Calculated properties

crystal; space group; theory; remark; total magnetic moment [μB per formula unit]
Li2IrCl6 (lithium hexachloroiridate(IV)); R-3; optPBE-vdW; -; 0.97
Co3CuAl4; P3m1; HSE06; another spin order may be lower; 5.10
FePdAgIn; F-43m; PBE; another spin order may be lower; 3.10
RaCo(SO4)2; P-1; r2SCAN+U; -; 0.00
B1 lutetium monoselenide; -; PBE; -; 0.00
CoRu4Rh3; P-6m2; r2SCAN; -; 0.00
CsVF5; Pnma; r2SCAN+U; -; 0.00
CdZnSiO4; I212121; PBEsol; -; 0.00